DFT results

Formula & Symmetry & Theory & EFG V$_{zz}$ (Bi) [×10²¹ V/m²] & (V$_{xx}$ − V$_{yy}$)/V$_{zz}$ at the Bi site & Absolute value of eQV_zz/h at the bismuth nucleus [MHz] & Bi NQR frequency ν$_{NQR}$ (highest line) [MHz] \\
\hline
Sc4InC2Bi & P-6m2 & r2SCAN & -79.8 & 0.00 & 814 & 136 \\